Task: estimate the OFR2 result for ZrCuGe<sub>2</sub> (P4/nmm).
Answer: conventional cell volume (8 atoms) 129.7 Å³

Task: estimate the rVV10 result for VNb2WSe8 (Pmm2).
Answer: conventional cell volume (12 atoms) 266.2 Å³

Task: estimate the r2SCAN result for HfPtAl (P-62c).
Answer: conventional cell volume (Z = 6) 311.2 Å³ and volume per atom 17.29 Å³

Task: estimate the PBEsol result for BaPd2PAs (P4mm).
Answer: conventional cell volume 103.3 Å³, number of formula units Z 1 and volume per atom 20.65 Å³

Q: What does r²SCAN+U give for Mg<sub>6</sub>NiCoO<sub>8</sub> (P4/mmm)?
A: The conventional cell volume is 149.0 Å³ and the number of atoms in the cell is 16.

Task: estimate the r2SCAN result for Sc<sub>3</sub>TlB (Pm-3m).
Answer: conventional cell volume (Z = 1) 102.1 Å³

Q: What does r2SCAN give for Sc4Mg3 (I4/mmm)?
A: The conventional cell volume (Z = 2) is 334.6 Å³ and the volume per atom is 23.90 Å³.

Q: What does revTPSS give for Ni3Sb (Pmmn)?
A: The conventional cell volume is 99.60 Å³ and the number of atoms in the cell is 8.

Task: estimate the PBEsol result for KB<sub>3</sub>S<sub>5</sub> (P1).
Answer: conventional cell volume (Z = 1) 183.5 Å³

Q: What does r²SCAN+rVV10 give for PbBrCl<sub>3</sub> (P2<sub>1</sub>/c)?
A: The conventional cell volume is 563.4 Å³, the number of formula units Z is 4 and the volume per atom is 28.17 Å³.

Task: estimate the HSE06 result for Sr3VBiO8 (R3m).
Answer: conventional cell volume (hexagonal axes, Z = 3) 608.5 Å³ and volume per atom 15.60 Å³

Task: estimate the r2SCAN result for SrMg<sub>2</sub>O<sub>3</sub> (Immm).
Answer: conventional cell volume 146.5 Å³ and number of formula units Z 2